* CsNa2Au3Bi2 (R-3m): PBEsol unit cell volume (hexagonal axes) 682.9 Å³, number of formula units Z 3